First-principles data

crystal & symmetry & theory & result \\
\hline
orthorhombic Ba6Si2Sb & No. 71 & r2SCAN & energy above hull 59 meV/atom; cohesive energy 3.29 eV/atom; states at Fermi level 0.33 per eV per atom; unenhanced Sommerfeld coefficient 6.93 mJ/(mol K²); density 4.50 g/cm³; formation energy with spin-orbit coupling -0.613 eV/atom \\
rhombohedral Rh3MgSi7 & No. 167 & r2SCAN & energy above hull 41 meV/atom; cohesive energy 5.09 eV/atom; states at Fermi level 0.24 per eV per atom; unenhanced Sommerfeld coefficient 6.3 mJ/(mol K²); density 5.46 g/cm³ \\
monoclinic Pd3RhB2 & No. 12 & r2SCAN & energy above hull 38 meV/atom; cohesive energy 5.30 eV/atom; states at Fermi level 0.28 per eV per atom; unenhanced Sommerfeld coefficient 3.96 mJ/(mol K²); density 9.84 g/cm³ \\
Mg3Au2 & I4/mmm & r2SCAN & energy above hull 47 meV/atom; cohesive energy 2.90 eV/atom; states at Fermi level 0.27 per eV per atom; unenhanced Sommerfeld coefficient 3.20 mJ/(mol K²); density 8.51 g/cm³; formation energy with spin-orbit coupling -0.517 eV/atom \\
tetragonal In2PtRu & No. 123 & r2SCAN & energy above hull 154 meV/atom; cohesive energy 4.50 eV/atom; states at Fermi level 0.25 per eV per atom; unenhanced Sommerfeld coefficient 2.36 mJ/(mol K²); density 12.88 g/cm³; formation energy with spin-orbit coupling -0.283 eV/atom \\
cubic Os6Ba4O18Cl & No. 197 & r2SCAN & energy above hull 0.0 meV/atom; cohesive energy 5.62 eV/atom; states at Fermi level 0.20 per eV per atom; unenhanced Sommerfeld coefficient 13.3 mJ/(mol K²); density 8.06 g/cm³; formation energy with spin-orbit coupling -1.859 eV/atom \\
monoclinic Pa2RhLi3Se6 & No. 12 & r2SCAN & energy above hull 41 meV/atom; cohesive energy 4.57 eV/atom; states at Fermi level 0.33 per eV per atom; unenhanced Sommerfeld coefficient 9.4 mJ/(mol K²); density 6.90 g/cm³; formation energy with spin-orbit coupling -1.402 eV/atom \\
triclinic AlGa & No. 2 & r2SCAN & energy above hull 92 meV/atom; cohesive energy 3.12 eV/atom; states at Fermi level 0.37 per eV per atom; unenhanced Sommerfeld coefficient 1.76 mJ/(mol K²); density 4.84 g/cm³ \\